r2SCAN shifted to the HSE06 gap predicts that InNbO4 (indium orthoniobate) (space group C2/m, #12) has a refractive index at 589 nm for light polarized at 26° to a of 1.99, a refractive index (589 nm, 43° from c) of 2.06 and a nb(589 nm) of 2.06.
r2SCAN+U+rVV10 shifted to the HSE06 gap predicts that VICl (space group C2/m) has a refractive index at 589 nm for light polarized at 10° to a of 2.02, a refractive index (589 nm, 11° from c) of 2.06 and a nb(589 nm) of 2.08.
r2SCAN+rVV10 shifted to the HSE06 gap gives Re6Cs4S13 (space group C2/c, #15) a nb(589 nm) of 2.88, a refractive index at 589 nm for light polarized at 12° to a of 2.96 and a refractive index (589 nm, 23° from c) of 3.03.
r2SCAN shifted to the HSE06 gap predicts that CeNa2Rb2O4 (space group C2/m, #12) has a refractive index (589 nm, 22° from c) of 1.77, a nb(589 nm) of 1.85 and a refractive index at 589 nm for light polarized at 62° to a of 1.92.
r2SCAN+U shifted to the HSE06 gap predicts that U3Cs4Si4O17 (space group Cm, #8) has a nb(589 nm) of 1.72, a refractive index at 589 nm normal to the bc plane of 1.76 and a refractive index n in the crystallographic c direction at λ = 589 nm of 1.91.
r2SCAN+rVV10 shifted to the HSE06 gap predicts that C5H12CdCl3N (space group Cc, #9) has a nb(589 nm) of 1.71, a refractive index at 589 nm for light polarized at 31° to a of 1.72 and a refractive index (589 nm, 27° from c) of 1.73.
r2SCAN shifted to the HSE06 gap gives monoclinic zinc diarsenide a refractive index n in the crystallographic c direction at λ = 589 nm of 3.46, a nb(589 nm) of 3.86 and a refractive index at 589 nm normal to the bc plane of 3.88.
r2SCAN+rVV10 shifted to the HSE06 gap gives NpCs2O2Se2 (space group C2/m, #12) a refractive index at 589 nm for light polarized at 17° to a of 2.04, a refractive index (589 nm, 12° from c) of 2.60 and a nb(589 nm) of 4.59.
r2SCAN+rVV10 shifted to the HSE06 gap predicts that C10H4Cl2N2S (space group P-1, #2) has an index of refraction for a-polarized light (589 nm) of 1.64, a refractive index (589 nm, 13° from c) of 2.28 and a refractive index at 589 nm nearly normal to the ac plane of 3.72.
r2SCAN+U+rVV10 shifted to the HSE06 gap gives FeAgNaBr5 (space group C2/c, #15) a refractive index (589 nm, 14° from c) of 2.01, a principal refractive index at 589 nm (41° from b) of 2.06 and a refractive index at 589 nm for light polarized at 40° to a of 2.10.
r2SCAN+rVV10 shifted to the HSE06 gap gives CaLiCs2Cl5 (space group Cmc21, #36) an index of refraction for a-polarized light (589 nm) of 1.64, a nb(589 nm) of 1.64 and a refractive index n in the crystallographic c direction at λ = 589 nm of 1.63.
r2SCAN+rVV10 shifted to the HSE06 gap gives C14H22O2 (space group P21, #4) a refractive index (589 nm, 35° from c) of 1.62, a nb(589 nm) of 1.63 and a refractive index at 589 nm for light polarized at 20° to a of 1.66.